[r2SCAN+U] BaCu2O3 (space group Fddd, No. 70): volume of the conventional unit cell (Z = 8) = 690.7 Å³, volume per atom = 14.39 Å³
[PBEsol] Zr4SiO10 (space group R-3m, No. 166): volume of the conventional unit cell (hexagonal axes, Z = 3) = 461.7 Å³
[HSE06] NbTi3Si4 (space group Pm): volume of the conventional unit cell (8 atoms) = 117.6 Å³
[PBE] MgCdZn2O4 (space group P3m1): volume of the conventional unit cell (16 atoms) = 214.7 Å³